Simulation summary

HSE06+SOC predicts that mobile electrons in Mg₄Te₃Se (P4̄m2, #115) has a Seebeck coefficient S at T = 300 K and doping concentration 1e+18 cm⁻³ of -302 μV K⁻¹, a Seebeck coefficient S at T = 300 K and doping concentration 1e+19 cm⁻³ of -128 μV K⁻¹ and a Seebeck coefficient S at T = 300 K and doping concentration 1e+20 cm⁻³ of -35 μV K⁻¹.
HSE06+SOC predicts that mobile electrons in MgCaSrBaSi₂O₈ (P3m1, #156) has a Seebeck coefficient S at T = 300 K and doping concentration 1e+18 cm⁻³ of -384 μV K⁻¹, a Seebeck coefficient S at T = 300 K and doping concentration 1e+19 cm⁻³ of -194 μV K⁻¹ and a Seebeck coefficient S at T = 300 K and doping concentration 1e+20 cm⁻³ of -60 μV K⁻¹.
HSE06+SOC gives mobile electrons in Au₂CaF₈ (I422, #97) a Seebeck coefficient S at T = 300 K and doping concentration 1e+18 cm⁻³ of -688 μV K⁻¹, a Seebeck coefficient S at T = 300 K and doping concentration 1e+19 cm⁻³ of -490 μV K⁻¹, a Seebeck coefficient S at T = 300 K and doping concentration 1e+20 cm⁻³ of -295 μV K⁻¹ and a Seebeck coefficient S at T = 300 K and doping concentration 1e+21 cm⁻³ of -124 μV K⁻¹.
r2SCAN+SOC gives electrons in GaH2P3O10·2H2O (P2/c) a Seebeck coefficient S at T = 300 K and doping concentration 1e+18 cm⁻³ of -407 μV K⁻¹, a Seebeck coefficient S at T = 300 K and doping concentration 1e+19 cm⁻³ of -216 μV K⁻¹ and a Seebeck coefficient S at T = 300 K and doping concentration 1e+20 cm⁻³ of -70 μV K⁻¹.
HSE06+SOC gives p-type carriers in Zn₄OS₃ (P4̄3m, #215) a Seebeck coefficient S at T = 300 K and doping concentration 1e+18 cm⁻³ of 601 μV K⁻¹, a Seebeck coefficient S at T = 300 K and doping concentration 1e+19 cm⁻³ of 405 μV K⁻¹, a Seebeck coefficient S at T = 300 K and doping concentration 1e+20 cm⁻³ of 222 μV K⁻¹ and a Seebeck coefficient S at T = 300 K and doping concentration 1e+21 cm⁻³ of 87 μV K⁻¹.
r2SCAN+SOC predicts that p-type carriers in YSe₂ (yttrium diselenide) (P2₁/c, #14) (remark: The undoped crystal's own electrons and holes change the coefficient by 10 μV/K or more up to 10¹⁹ per cm³ at 600 K and up to 10¹⁹ at 900 K, and the second set's often at heavier doping and lower temperature too. Those values hang on the gap, and on giving electrons and holes the same relaxation time. r2SCAN usually makes a gap too narrow. HSE06 gives these bands a gap of 0.54 eV) has a Seebeck coefficient S at T = 300 K and doping concentration 1e+18 cm⁻³ of 534 μV K⁻¹, a Seebeck coefficient S at T = 300 K and doping concentration 1e+19 cm⁻³ of 342 μV K⁻¹, a Seebeck coefficient S at T = 300 K and doping concentration 1e+20 cm⁻³ of 148 μV K⁻¹ and a Seebeck coefficient S at T = 300 K and doping concentration 1e+21 cm⁻³ of 20 μV K⁻¹.
HSE06+SOC predicts that mobile electrons in HfCuKS₃ (Cmcm, #63) has a Seebeck coefficient S at T = 300 K and doping concentration 1e+18 cm⁻³ of -571 μV K⁻¹, a Seebeck coefficient S at T = 300 K and doping concentration 1e+19 cm⁻³ of -375 μV K⁻¹, a Seebeck coefficient S at T = 300 K and doping concentration 1e+20 cm⁻³ of -194 μV K⁻¹ and a Seebeck coefficient S at T = 300 K and doping concentration 1e+21 cm⁻³ of -59 μV K⁻¹.
r2SCAN+SOC predicts that p-type carriers in NiNbB₂ (Pnma, #62) (remark: The undoped crystal's own electrons and holes change the coefficient by 10 μV/K or more up to 10²¹ per cm³ at 300 K, up to 10²¹ at 600 K and up to 10²¹ at 900 K, and the second set's often at heavier doping and lower temperature too. Those values, of which some even have their sign reversed, hang on the overlap, and on giving electrons and holes the same relaxation time. r2SCAN can close a real gap) has a Seebeck coefficient S at T = 300 K and doping concentration 1e+18 cm⁻³ of -2 μV K⁻¹, a Seebeck coefficient S at T = 300 K and doping concentration 1e+19 cm⁻³ of -2 μV K⁻¹ and a Seebeck coefficient S at T = 300 K and doping concentration 1e+21 cm⁻³ of 1 μV K⁻¹.
r2SCAN+SOC gives electrons in Cd2TeSe (P-4m2) a Seebeck coefficient S at T = 300 K and doping concentration 1e+18 cm⁻³ of -194 μV K⁻¹ and a Seebeck coefficient S at T = 300 K and doping concentration 1e+19 cm⁻³ of -64 μV K⁻¹.
HSE06+SOC predicts that mobile electrons in ZnIn₂Se₄ (zinc indium selenide) (I4̄, #82) has a Seebeck coefficient S at T = 300 K and doping concentration 1e+18 cm⁻³ of -258 μV K⁻¹, a Seebeck coefficient S at T = 300 K and doping concentration 1e+19 cm⁻³ of -97 μV K⁻¹ and a Seebeck coefficient S at T = 300 K and doping concentration 1e+20 cm⁻³ of -26 μV K⁻¹.
r2SCAN+SOC gives mobile electrons in Zn₂CaP₂ (P3̄m1, #164) (remark: The undoped crystal's own electrons and holes change the coefficient by 10 μV/K or more up to 10¹⁸ per cm³ at 900 K, and the second set's often at heavier doping and lower temperature too. Those values hang on the gap, and on giving electrons and holes the same relaxation time. r2SCAN usually makes a gap too narrow. HSE06 gives these bands a gap of 1.51 eV) a Seebeck coefficient S at T = 300 K and doping concentration 1e+18 cm⁻³ of -521 μV K⁻¹, a Seebeck coefficient S at T = 300 K and doping concentration 1e+19 cm⁻³ of -324 μV K⁻¹, a Seebeck coefficient S at T = 300 K and doping concentration 1e+20 cm⁻³ of -145 μV K⁻¹ and a Seebeck coefficient S at T = 300 K and doping concentration 1e+21 cm⁻³ of -42 μV K⁻¹.
HSE06+SOC predicts that p-type carriers in SrBi₂Ta₂O₉ (strontium bismuth tantalum oxide) (Cmc2₁, #36) has a Seebeck coefficient S at T = 300 K and doping concentration 1e+18 cm⁻³ of 728 μV K⁻¹, a Seebeck coefficient S at T = 300 K and doping concentration 1e+19 cm⁻³ of 530 μV K⁻¹, a Seebeck coefficient S at T = 300 K and doping concentration 1e+20 cm⁻³ of 337 μV K⁻¹ and a Seebeck coefficient S at T = 300 K and doping concentration 1e+21 cm⁻³ of 162 μV K⁻¹.
r2SCAN+SOC predicts that p-type carriers in Sn₂Cd₂As₃P (C2, #5) (remark: The undoped crystal's own electrons and holes change the coefficient by 10 μV/K or more up to 10¹⁸ per cm³ at 300 K, up to 10¹⁹ at 600 K and up to 10¹⁹ at 900 K, and the second set's often at heavier doping and lower temperature too. Those values, of which some even have their sign reversed, hang on the gap, and on giving electrons and holes the same relaxation time. r2SCAN usually makes a gap too narrow. HSE06 gives these bands a gap of 0.50 eV) has a Seebeck coefficient S at T = 300 K and doping concentration 1e+18 cm⁻³ of 374 μV K⁻¹, a Seebeck coefficient S at T = 300 K and doping concentration 1e+19 cm⁻³ of 223 μV K⁻¹, a Seebeck coefficient S at T = 300 K and doping concentration 1e+20 cm⁻³ of 108 μV K⁻¹ and a Seebeck coefficient S at T = 300 K and doping concentration 1e+21 cm⁻³ of 43 μV K⁻¹.
r2SCAN+SOC gives p-type carriers in Zr₂O₉As₂ (C2/m, #12) a Seebeck coefficient S at T = 300 K and doping concentration 1e+18 cm⁻³ of 705 μV K⁻¹, a Seebeck coefficient S at T = 300 K and doping concentration 1e+19 cm⁻³ of 507 μV K⁻¹, a Seebeck coefficient S at T = 300 K and doping concentration 1e+20 cm⁻³ of 309 μV K⁻¹ and a Seebeck coefficient S at T = 300 K and doping concentration 1e+21 cm⁻³ of 122 μV K⁻¹.
HSE06+SOC gives holes in Bi2Ti2O7 (C2/m) a Seebeck coefficient S at T = 300 K and doping concentration 1e+18 cm⁻³ of 602 μV K⁻¹, a Seebeck coefficient S at T = 300 K and doping concentration 1e+19 cm⁻³ of 404 μV K⁻¹, a Seebeck coefficient S at T = 300 K and doping concentration 1e+20 cm⁻³ of 213 μV K⁻¹ and a Seebeck coefficient S at T = 300 K and doping concentration 1e+21 cm⁻³ of 66 μV K⁻¹.
r2SCAN+SOC gives p-type carriers in HfTiO₄ (hafnium titanate) (P2₁2₁2, #18) a Seebeck coefficient S at T = 300 K and doping concentration 1e+18 cm⁻³ of 678 μV K⁻¹, a Seebeck coefficient S at T = 300 K and doping concentration 1e+19 cm⁻³ of 482 μV K⁻¹, a Seebeck coefficient S at T = 300 K and doping concentration 1e+20 cm⁻³ of 296 μV K⁻¹ and a Seebeck coefficient S at T = 300 K and doping concentration 1e+21 cm⁻³ of 149 μV K⁻¹.
HSE06+SOC predicts that holes in SrCd2Sb2 (P-3m1) has a Seebeck coefficient S at T = 300 K and doping concentration 1e+18 cm⁻³ of 310 μV K⁻¹, a Seebeck coefficient S at T = 300 K and doping concentration 1e+19 cm⁻³ of 169 μV K⁻¹ and a Seebeck coefficient S at T = 300 K and doping concentration 1e+20 cm⁻³ of 72 μV K⁻¹.
r2SCAN+SOC predicts that holes in C6H12Li2O12S2 (P-1) (remark: The holes are so heavy that they may hop rather than move in bands, which the calculation assumes) has a Seebeck coefficient S at T = 300 K and doping concentration 1e+18 cm⁻³ of 752 μV K⁻¹, a Seebeck coefficient S at T = 300 K and doping concentration 1e+19 cm⁻³ of 554 μV K⁻¹, a Seebeck coefficient S at T = 300 K and doping concentration 1e+20 cm⁻³ of 354 μV K⁻¹ and a Seebeck coefficient S at T = 300 K and doping concentration 1e+21 cm⁻³ of 146 μV K⁻¹.
r2SCAN+SOC predicts that mobile electrons in Sn₃PO₄F₃ (R3, #146) has a Seebeck coefficient S at T = 300 K and doping concentration 1e+18 cm⁻³ of -684 μV K⁻¹, a Seebeck coefficient S at T = 300 K and doping concentration 1e+19 cm⁻³ of -486 μV K⁻¹, a Seebeck coefficient S at T = 300 K and doping concentration 1e+20 cm⁻³ of -291 μV K⁻¹ and a Seebeck coefficient S at T = 300 K and doping concentration 1e+21 cm⁻³ of -118 μV K⁻¹.
r2SCAN+SOC predicts that electrons in KMo3S3 (P63/m) (remark: The undoped crystal's own electrons and holes change the coefficient by 10 μV/K or more up to 10²⁰ per cm³ at 300 K, up to 10²⁰ at 600 K and up to 10²⁰ at 900 K, and the second set's often at heavier doping and lower temperature too. Those values hang on the overlap, and on giving electrons and holes the same relaxation time. r2SCAN can close a real gap. HSE06 gives these bands no gap) has a Seebeck coefficient S at T = 300 K and doping concentration 1e+18 cm⁻³ of -1 μV K⁻¹, a Seebeck coefficient S at T = 300 K and doping concentration 1e+19 cm⁻³ of -5 μV K⁻¹ and a Seebeck coefficient S at T = 300 K and doping concentration 1e+21 cm⁻³ of -14 μV K⁻¹.
hybrid DFT (HSE06) gives mobile electrons in ZnNdPO (R3̄m, #166) a Seebeck coefficient S at T = 300 K and doping concentration 1e+18 cm⁻³ of -577 μV K⁻¹, a Seebeck coefficient S at T = 300 K and doping concentration 1e+19 cm⁻³ of -382 μV K⁻¹, a Seebeck coefficient S at T = 300 K and doping concentration 1e+20 cm⁻³ of -207 μV K⁻¹ and a Seebeck coefficient S at T = 300 K and doping concentration 1e+21 cm⁻³ of -64 μV K⁻¹.
HSE06+SOC gives mobile electrons in Mg₃TiO₈B₂ (Pmc2₁, #26) a Seebeck coefficient S at T = 300 K and doping concentration 1e+18 cm⁻³ of -697 μV K⁻¹, a Seebeck coefficient S at T = 300 K and doping concentration 1e+19 cm⁻³ of -499 μV K⁻¹, a Seebeck coefficient S at T = 300 K and doping concentration 1e+20 cm⁻³ of -301 μV K⁻¹ and a Seebeck coefficient S at T = 300 K and doping concentration 1e+21 cm⁻³ of -105 μV K⁻¹.
r2SCAN+SOC predicts that p-type carriers in SnGeTe₂ (Pm, #6) (remark: The undoped crystal's own electrons and holes change the coefficient by 10 μV/K or more up to 10¹⁸ per cm³ at 300 K, up to 10¹⁹ at 600 K and up to 10¹⁹ at 900 K, and the second set's often at heavier doping and lower temperature too. Those values hang on the gap, and on giving electrons and holes the same relaxation time. r2SCAN usually makes a gap too narrow. HSE06 gives these bands a gap of 0.16 eV) has a Seebeck coefficient S at T = 300 K and doping concentration 1e+19 cm⁻³ of 114 μV K⁻¹, a Seebeck coefficient S at T = 300 K and doping concentration 1e+20 cm⁻³ of 103 μV K⁻¹ and a Seebeck coefficient S at T = 300 K and doping concentration 1e+21 cm⁻³ of 32 μV K⁻¹.
r2SCAN+SOC predicts that mobile electrons in AgTmSi (P6̄2m, #189) (remark: The undoped crystal's own electrons and holes change the coefficient by 10 μV/K or more up to 10²⁰ per cm³ at 300 K, up to 10²¹ at 600 K and up to 10²¹ at 900 K, and the second set's often at heavier doping and lower temperature too. Those values hang on the overlap, and on giving electrons and holes the same relaxation time. r2SCAN can close a real gap. In the DFT code and without spin-orbit coupling, HSE06 gives these bands no gap) has a Seebeck coefficient S at T = 300 K and doping concentration 1e+18 cm⁻³ of -15 μV K⁻¹, a Seebeck coefficient S at T = 300 K and doping concentration 1e+19 cm⁻³ of -15 μV K⁻¹, a Seebeck coefficient S at T = 300 K and doping concentration 1e+20 cm⁻³ of -17 μV K⁻¹ and a Seebeck coefficient S at T = 300 K and doping concentration 1e+21 cm⁻³ of -11 μV K⁻¹.